Calculated properties

formula	method	result
Al(100)/HoAs(100) stack	r2SCAN+rVV10	work of separation 1.12 J/m²; shortest distance across 2.55 Å; contact potential 0.216 eV
CaF2(111)/GeSb2Te4(0001) stack, fit 2	r2SCAN+rVV10	work of separation 0.211 J/m²; shortest distance across 3.18 Å; interface dipole -0.0199 eV
Fm-3m HfO2(111) on P-3m1 ZrS2(0001)	r2SCAN+rVV10	work of separation 0.47 J/m²; shortest distance across 3.14 Å; interface dipole 0.69 eV
CoGa(110)/ZrSi2(010) stack	r2SCAN+rVV10	work of separation 3.48 J/m²; shortest distance across 2.20 Å; contact potential -0.39 eV